We ran r²SCAN on Sr2ScAlO5 (Ima2) and found that its NLO coefficient d_powder is 0.39 pm/V, its maximum SHG coefficient d for parallel pump and harmonic polarizations is 0.60 pm/V and its Miller coefficient is 0.025 pm/V.

We ran r²SCAN on orthorhombic Cu3NbSe2S2 (Cmm2) and found that its NLO coefficient d_powder is 8.69 pm/V, its maximum SHG coefficient d for parallel pump and harmonic polarizations is 11.7 pm/V and its Miller coefficient is 0.051 pm/V.

When tetragonal AgInSnSe4 (I-4) is calculated with r²SCAN, the NLO coefficient d_powder is 62.4 pm/V, the maximum SHG coefficient d for parallel pump and harmonic polarizations is 85.3 pm/V and the Miller coefficient is 0.193 pm/V.

When rhombohedral CaGa2As2O7 (R32) is calculated with r²SCAN, the NLO coefficient d_powder is 1.66 pm/V, the maximum SHG coefficient d for parallel pump and harmonic polarizations is 2.40 pm/V and the Miller coefficient is 0.160 pm/V.